formula & symmetry & theory & result \\
\hline
niobium metal (Nb) & No. 229 & GFN1-xTB (tight binding) & unit cell volume 38.21 Å³; number of atoms in the cell 2; volume per atom 19.11 Å³ \\
BaSrCd$_4$ & No. 44 & r²SCAN & unit cell volume 366.2 Å³; number of formula units Z 2; volume per atom 30.52 Å³ \\
Sr$_2$OsH$_6$ & No. 225 & LDA & unit cell volume 416.6 Å³; number of formula units Z 4 \\
K2LiYI6 & Fm-3m & SevenNet-0 (machine-learned potential) & unit cell volume (Z = 4) 1698 Å³; volume per atom 42.44 Å³ \\